First-principles data

Crystal, Symmetry, Case, Method, Remark, Result
ZnO, -, Na_Zn-Si_Zn pair, DFT-HSE06, a level of Na_Zn may be missing, pairing energy (> 0 is attractive) for Na_Zn′ + Si_Zn^•• -> (Na_Zn–Si_Zn)^• 1.14 eV
RbBaAs, P63/mmc, constrained to the KBaAs lattice, DFT-HSE06, -, "calculated direct gap Eg,dir 1.456 eV"